Calculations on the (001) surface of TaSi2 [I4/mmm] (8.2 Å film) with DFT (PBE) yield a total DOS at the Fermi energy of 0.392 states/eV per atom.

With DFT-LDA, we obtain for the (010) surface of ordered Cs0.2K0.8 [C2/m, #12] (t_film = 11.0 Å) (remark: doubtful) a total DOS at the Fermi energy of 1.001 states/eV per atom.